[DFT (r2SCAN)] GaGeO₃ (space group P-31m): bulk modulus = 137 GPa